DFT results

With r2SCAN+rVV10 shifted to the HSE06 gap, we obtain for CaCu2F12 (P-4m2, tetragonal) a computed onset above band gap of 0.30 eV, an onset of direct absorption at 10 per μm of 2.69 eV, a direct absorption at 589 nm of 0.00 per μm and an efficiency of an ideal solar cell 0.5 μm thick by direct absorption of 13.3 %. With r2SCAN meta-GGA, we obtain for Sc12ZnAl3 (P4/mmm, tetragonal) an electrons outside the atoms per formula unit of 1.71. Calculations on Sr2IrPtGa4 (Amm2) (+0.75% biaxial strain in the (001) plane) with PET-MAD-S 1.6 (machine-learned potential) yield a volume of 21.9 Å³/atom. Calculations on the Cu2Al2Te3Se (110) surface (C2, monoclinic) (terminated by Se over Al, from the bulk band edges) with r2SCAN+rVV10 yield a surface ionization energy of 5.11 eV. With r2SCAN meta-GGA, we obtain for HfTaInAl (P4mm) a formation energy of -0.20 eV/atom. Calculations on La2U2S9 (Pmma, orthorhombic) with r2SCAN meta-GGA yield a mean Bader charge (La) of 1.94 e, a mean Bader charge (U) of 2.15 e and a mean Bader charge (S) of -0.91 e. Calculations on Cs3Sr2SnBr9 (P-3m1, trigonal) with r2SCAN+rVV10 yield a volume of 40.7 Å³/atom. With r2SCAN meta-GGA, we obtain for La2EuS4 (I-42d, tetragonal) a mean phonon frequency (La) of 109 cm-1, a mean phonon frequency (Eu) of 91 cm-1 and a mean phonon frequency (S) of 211 cm-1. Calculations on Sc4CoRu (I422, tetragonal) with r2SCAN meta-GGA yield a shear modulus of 22.9 GPa, a Young's modulus of 63.3 GPa, a Poisson ratio of 0.38, a density of 4.90 g/cm³, a hydrostatic bulk modulus of 88.4 GPa and a universal anisotropy index of 4.1. With rev-vdW-DF2, we obtain for SbSeS (Cm, monoclinic) (remark: doubtful) a hole mass (harmonic mean over directions) of 0.377 m_e. Calculations on ZnPSeS2 (C2/m) with r2SCAN+rVV10 yield a hole density of states mass of 1.7 m_e, an effective density of valence states at 300 K of 5.8e+19 per cm³ and a distance to the next valence band of 0.28 eV. With PET-MAD-S 1.6 (machine-learned potential), we obtain for Ag2CdZrS4 (I-42m, tetragonal) (ε_biax = -1% in the (100) plane) an energy relative to the unstrained cell of 0.449 meV/atom and a mean in-plane stress, positive in tension of -0.305 GPa. With r2SCAN meta-GGA, we obtain for beryllium phosphorus nitride (BeP2N4) (R-3, rhombohedral) (at 300 kelvin) a lattice thermal conductivity within one 100 nm grain (a) of 20 W/(m K), a lattice thermal conductivity within one 100 nm grain (b) of 20 W/(m K) and a lattice thermal conductivity within one 100 nm grain (c) of 38 W/(m K). With GW (G₀W₀@r2SCAN), we obtain for rutile NiF2 (P42/mnm) a computed band gap of 6.52 eV. In the lab, NiF2 (P42/mnm) shows a band gap of 9.0 eV. Calculations on the neutral germanium vacancy (VGe) (4-fold site) in Ba2Pt4NiGe3 (P-4m2, tetragonal) (supercell size: 30 atoms, reference: pure elements) with r2SCAN+SOC (remark: doubtful: it includes the strain energy of another functional's geometry) yield a formation energy of 1.64 eV. Calculations on YSc2N3 (P-3m1, trigonal) (at 300 kelvin) with r2SCAN meta-GGA yield a frequency below which heat is carried (50%) of 116 cm-1 and a frequency below which heat is carried (90%) of 340 cm-1. Calculations on C26H24CuN6O6 (P-1) with r2SCAN+rVV10 shifted to the HSE06 gap yield a refractive index at long wavelengths of 1.73, an electronic permittivity of 3.00, a refractive index at 589 nm of 1.77, a birefringence at long wavelengths of 0.347, a birefringence at 589 nm of 0.387 and a Abbe number of 27. With r2SCAN meta-GGA, we obtain for Ta4AuC2As (P-6m2, hexagonal) (ε_biax = +0.8% in the (0001) plane) (remark: doubtful: the average over energy may be far from the value at the Fermi level itself, and can even change the other way) a density of states within about 0.2 eV of the Fermi level of 0.301 states/eV per atom. With r2SCAN shifted to the HSE06 gap, we obtain for NaAlP2S6 (Fdd2, orthorhombic) a refractive index at 589 nm (along a) of 2.14, a refractive index at 589 nm (along b) of 2.22 and a refractive index at 589 nm (along c) of 2.36. Calculations on Sc3InAlN5 (Imm2) with PET-OMAD-S (machine-learned potential) yield a lowest optical phonon at the zone centre (negative if imaginary) of -90.37 cm⁻¹. With r2SCAN with HSE06 band edges, we obtain for Zn on InAlP2(001) (remark: this method failed a lab check: a barrier's change between two contacts on one III–V crystal; this method failed a lab check: a barrier's change between two nitrides or other such compounds on Si or Ge) an electron barrier of 1.16 eV and a hole barrier of 1.07 eV. With r2SCAN meta-GGA, we obtain for LaScZn2Ga2 (P-3m1) a field gradient Vzz (Ga) of 4.05 ×10²¹ V/m², a field gradient's asymmetry (Ga) of 0.00, a quadrupole coupling size (Ga) of 16.7 MHz and a highest NQR line (Ga) of 8.37 MHz. Calculations on BiSb5S2Te7 (P1, triclinic) with HSE06+D3(BJ) yield a computed widest gap near the Fermi level of 0.535 eV and a computed gap between filled and empty levels of 0.535 eV. With r2SCAN+U, we obtain for YCu3Pd4O12 (Im-3, cubic) a plasma frequency of 2.12 eV, a rms Fermi velocity of 2.68 ×10⁵ m/s, a resistivity times mean free path of 32.6 ×10⁻¹⁶ Ω m² and a spin polarisation of current of 29 %. With r2SCAN+rVV10, we obtain for La4GeSeS2 (P2/m, monoclinic) a unscreened plasma energy of free electrons of 3.69 eV, a least unscreened plasma energy over polarisations of 3.55 eV, a lowest plasmon of 11.92 eV, a sunlight absorbed by an opaque piece of 61 %, a daylight through a 10 nm film of 56 % and a width of hyperbolic range of 0.00 eV. Calculations on Nb4Ga2C (Fd-3m, cubic) with r2SCAN meta-GGA yield a volume of 15.2 Å³/atom. With r2SCAN+rVV10, we obtain for amorphous Sn41Zn34Ga25 oxide (remark: a learned potential made the glass) a density of 6.079 g/cm³, a Young's modulus of 116.614 GPa, a mean coordination of the cations of 5.092, a mean bond length of 2.008 Å and a formation energy of -1.769 eV/atom. With r2SCAN meta-GGA, we obtain for Ti4Pt4Pb3Si (Amm2, orthorhombic) a volume of 19.7 Å³/atom. Calculations on CoPt3O8 (R-3m, rhombohedral) (at 600 kelvin) with r2SCAN+rVV10 yield a lattice thermal conductivity (a) of 55 W/(m K), a lattice thermal conductivity (b) of 55 W/(m K) and a lattice thermal conductivity (c) of 2.4 W/(m K). Calculations on Cu3Si2 (R-3m) with r2SCAN meta-GGA yield a plasma frequency of 6.95 eV, a rms Fermi velocity of 9.44 ×10⁵ m/s, a resistivity times mean free path of 10.3 ×10⁻¹⁶ Ω m², a lowest plasma frequency of 4.99 eV, a highest plasma frequency of 7.75 eV and a resistivity times mean free path along best axis of 8.67 ×10⁻¹⁶ Ω m². With r2SCAN+rVV10, we obtain for amorphous Si53Y24Zr23 oxynitride with 30% N (remark: a learned potential made the glass) a mean Born charge (N) of -2.54 e, a mean Born charge (O) of -2.15 e, a mean Born charge (Si) of 3.26 e, a mean Born charge (Y) of 3.81 e and a mean Born charge (Zr) of 4.60 e. Calculations on a selenium divacancy (VSe–VSe) in 2H-tungsten diselenide (P63/mmc, hexagonal) with HSE06 hybrid DFT yield a binding energy (positive if they attract) (v_Se(0) + v_Se(0) → v_Se–v_Se(0)) of 0.52 eV and a binding energy (positive if they attract) (v_Se(-1) + v_Se(0) → v_Se–v_Se(-1)) of 0.60 eV.